First-principles data

r²SCAN run on TiAuSn (space group F-43m) finished: maximum magnetic moment on an individual atom = 0.89 μB, Js = 0.18 T, modulus of the electron spin polarization P(EF) = 94 %, min(E_non-FM) − EFM = 6 meV per magnetic atom